With GAM, we obtain for tetragonal Mg2ScAg3 (space group No. 123) a computed band-gap energy of 0.00 eV.
Calculations on Y2AuGa7 (space group P4mm) with DFT (r2SCAN) yield a ρ of 7.48 g/cc.
Calculations on the β′-TaRu(101)/cubic HoTl(100) interface with r2SCAN+rVV10 yield a work of separation of 3.26 J m-2, a shortest interfacial contact distance of 2.62 Å and a ΔΦ (film relative to the substrate) of 1.14 eV.
Calculations on rhombohedral PdCu6Au12 (space group No. 148) with DFT (r2SCAN) yield a heat of formation of -0.04 eV per atom.